At the PET-MAD-S 1.6 (machine-learned potential) level, K3ScH2F4 (C2/m) shows a volume of the conventional unit cell (20 atoms) of 350.5 Å³.
According to r2SCAN+rVV10, Sr2PdGa (R3m) has a cell volume (hexagonal axes) of 399.8 Å³ and a number of formula units Z of 3.
According to revPBE+D3, ZnY2BaO5 (Pnma) has a cell volume V of 498.2 Å³ and a number of atoms in the cell of 36.
At the RPBE level, TiO2 (P4_2/nmc) shows a unit-cell volume of 64.71 Å³ and a number of formula units Z of 2.
At the SCAN level, SnPtMn2 (F-43m) (remark: not the ground state) shows a volume of the conventional unit cell (16 atoms) of 258.2 Å³.
At the PBEsol level, Ru2YP2 (I4/mmm) shows a volume of the unit cell of 152.5 Å³ and a number of formula units Z of 2.
According to PBE, AgCuIn (F-43m) has a volume of the unit cell (12 atoms) of 238.0 Å³.
According to r2SCAN, Ta17AuLi18O36 (P3m1) has a volume of the conventional unit cell of 692.6 Å³ and a number of atoms in the cell of 72.
At the PBE level, GdScO3 (Pnma) shows a unit-cell volume (Z = 4) of 255.2 Å³.
At the r2SCAN+rVV10 level, FeLaSi3 (I4mm) shows a cell volume V of 168.3 Å³, a number of formula units Z of 2 and a volume per atom of 16.83 Å³.
At the OFR2 level, InCdPS (R3m) shows a unit cell volume (hexagonal axes, 12 atoms) of 302.8 Å³.
According to PET-OMAD-S+D3(BJ) (machine-learned potential), SnSiO4 (Pmn2_1) has a volume of the conventional unit cell of 117.7 Å³ and a number of formula units Z of 2.
At the HSE06+D3 level, Ba(AsF6)2 (P-4m2) shows a volume of the conventional unit cell of 247.2 Å³ and a number of formula units Z of 1.
According to r2SCAN, SnTaBa2O6 (P4/mmm) has a unit cell volume of 145.2 Å³, a number of formula units Z of 1 and a volume per atom of 14.52 Å³.
According to r2SCAN, BaCu2Se2 (Pnma) has a conventional cell volume (Z = 4) of 432.8 Å³.
According to mBEEF, Al2NaKSi2 (P4mm) has a cell volume of 139.9 Å³ and a number of formula units Z of 1.